DFT results

monoclinic Cs<sub>2</sub>Ge<sub>2</sub>Te<sub>5</sub> [C2/c, #15], (31-1) face
functional: r²SCAN+rVV10
surface energy σ: 0.2 J/m2

tetragonal Ga<sub>4</sub>SiTe<sub>4</sub> [I-4, #82], (101) face
functional: r2SCAN
surface energy σ: 0.5 J/m2

orthorhombic GdTaON<sub>2</sub> [Pna2<sub>1</sub>, #33], (100) face
functional: r2SCAN
surface energy σ: 1.5 J/m2

trigonal niobium sulfide Nb<sub>7</sub>S<sub>8</sub> [P3m1, #156], (10-11) face
functional: r2SCAN
surface energy σ: 0.9 J/m2

chalcopyrite LiInSe<sub>2</sub> [I-42d, #122], (102) face
functional: r²SCAN+rVV10
surface energy σ: 0.6 J/m2

orthorhombic TaMnFe<sub>2</sub>OsGe [Cmc2<sub>1</sub>, #36], (001) face
functional: r²SCAN+rVV10
surface energy σ: 2.6 J/m2

orthorhombic yttrium copper silicide YCu<sub>4</sub>Si<sub>2</sub> [Cmmm, #65], (111) face
functional: r2SCAN
surface energy σ: 1.6 J/m2

B2 ScIr [Pm-3m, #221], (110) face, slab thickness = 13.5 Å
functional: SCAN+rVV10
remark: doubtful: it includes the strain energy of another functional's geometry
surface energy σ: 2.4 J/m2

trigonal ZrGe<sub>2</sub>O<sub>6</sub> [P-31m, #162], (11-20) face, slab thickness = 9.8 Å
functional: HSE06
surface energy σ: 1.3 J/m2

neodymium iron germanide NdFe2Ge2 [I4/mmm], (105) slab
functional: r2SCAN
surface energy σ: 1.4 J/m2

Ti5WCo4 [P4/mmm], (110) surface, 8.5 Å film
functional: SevenNet-l3i5 (machine-learned potential)
surface energy σ: 1.7 J/m2

Fe4Pt4Ni [I4/mmm], (100) surface, 8.1 Å film
functional: r2SCAN
surface energy σ: 2.3 J/m2

DyNbO4 [I41/a], (001) surface
functional: r2SCAN
surface energy σ: 1.0 J/m2

monoclinic calcium chromium hafnium oxide Ca<sub>2</sub>CrHfO<sub>6</sub> [P2<sub>1</sub>/c, #14], (10-1) face, terminated by O over O and O
functional: r²SCAN+U
surface energy σ: 1.3 J/m2

tetragonal ordered AlP<sub>0.4</sub>Sb<sub>0.6</sub> [I-4m2, #119], (100) face, slab thickness = 6.2 Å
functional: r²SCAN+rVV10+SOC
remark: doubtful: it includes the strain energy of another functional's geometry
surface energy σ: 0.9 J/m2

monoclinic La-Ir-Pt compound La<sub>3</sub>IrPt [C2/m, #12], (001) face, slab thickness = 9.4 Å
functional: optB88-vdW
remark: doubtful: it includes the strain energy of another functional's geometry
surface energy σ: 0.8 J/m2

orthorhombic GaAlNAs [P222<sub>1</sub>, #17], (110) face, slab thickness = 10.7 Å
functional: PBEsol
surface energy σ: 0.4 J/m2

trigonal NaGa<sub>3</sub>N<sub>3</sub>H [P3m1, #156], (01-13) face
functional: r2SCAN
remark: may be polar
surface energy σ: 1.6 J/m2

monoclinic Pd-Au-In compound Pd<sub>5</sub>Au<sub>5</sub>In<sub>2</sub> [C2/m, #12], (31-3) face
functional: r2SCAN
surface energy σ: 1.1 J/m2

Mg2SeS [Pna21], (120) surface
functional: r2SCAN
surface energy σ: 0.6 J/m2

cubic Ca-Rh-Bi compound Ca<sub>4</sub>Rh<sub>7</sub>Bi<sub>6</sub> [Im-3m, #229], (111) face
functional: r2SCAN
surface energy σ: 0.9 J/m2

monoclinic Mn<sub>2</sub>O(PO<sub>4</sub>) [C2/c, #15], (100) face
functional: r2SCAN
surface energy σ: 0.7 J/m2

GaNbO4 [P2/c], (010) surface
functional: r2SCAN
surface energy σ: 0.8 J/m2

hexagonal Nb<sub>5</sub>Ge<sub>3</sub>C [P6<sub>3</sub>/mcm, #193], (11-20) face
functional: r2SCAN
surface energy σ: 2.1 J/m2

trigonal cobalt platinum oxide CoPt<sub>2</sub>O<sub>6</sub> [P-31m, #162], (10-10) face, slab thickness = 13.2 Å
functional: PBEsol
remark: doubtful
surface energy σ: 2.3 J/m2

MgLaCu2Al [I-4m2], (100) surface, 4.1 Å film
functional: PBEsol
surface energy σ: 1.2 J/m2

trigonal Sn<sub>3</sub>AsTe<sub>2</sub> [P-3m1, #164], (01-12) face
functional: PBEsol
surface energy σ: 0.3 J/m2

orthorhombic Bi<sub>2</sub>O<sub>2</sub>S [Pnnm, #58], (110) face
functional: r²SCAN+rVV10
surface energy σ: 0.8 J/m2

InAl4As3Sb2 [C2], (100) surface, 14.1 Å film
functional: PBEsol
surface energy σ: 1.1 J/m2

Nb2FePd [P4/mmm], (110) surface, 4.0 Å film
functional: r2SCAN
surface energy σ: 2.2 J/m2

HgZn2Te3 [Imm2], (010) surface
functional: r²SCAN+rVV10
surface energy σ: 0.4 J/m2

Ga3AsTe3 [Cm], (001) surface
functional: r²SCAN+rVV10
surface energy σ: 0.5 J/m2